Simulation summary

[r2SCAN+rVV10] melt-quenched amorphous Si₆Se₉₄ (at.%) (remark: a learned potential made the glass; its conductivities tend to be high): Cahill-Pohl minimum thermal conductivity at 300 K = 0.23 W/(m K), Cahill-Pohl minimum thermal conductivity at high temperature = 0.23 W/(m K), longitudinal speed of sound = 2.00 km/s, transverse speed of sound = 1.08 km/s